Calculated properties

Within vdW-DF-cx, CaLaCo4As4 [P4/mmm] is found to have a magnetic moment of 2.9 μB per formula unit.